Calculations on La2RhAgZn [P21/m] with r²SCAN yield an ε1 at 633 nm of -2.9 and an imaginary permittivity ε″ at 633 nm of 16.